First-principles data

monoclinic CaLa2RhO6 in P21/c / DFT-r2SCAN / depth of the other spin channel's band edge below the valence band maximum 0.23 eV / energy of the other spin channel's band edge above the conduction band minimum 2.07 eV
orthorhombic Y3Pd2Ge3 in Cmcm / DFT-r2SCAN / N(E_F) 0.27 per eV per atom
hexagonal BaCuP in P63/mmc, valence-band holes / HSE06 + spin-orbit coupling / thermopower at 300 K for a doping level of 1e+18 cm⁻³ 16 μV K⁻¹ / thermopower at 300 K for a doping level of 1e+19 cm⁻³ 71 μV K⁻¹ / thermopower at 300 K for a doping level of 1e+20 cm⁻³ 72 μV K⁻¹ / thermopower at 300 K for a doping level of 1e+21 cm⁻³ 21 μV K⁻¹
trigonal Hf2Ti3N4 in P-3m1 / the Boltzmann equation for a metal (r²SCAN, scaled by Ziman's formula, with PBEsol's spin-orbit correction) / ρ_ph(77 K) from Ziman's formula (r2SCAN, with any SOC correction) 3.42 uOhm cm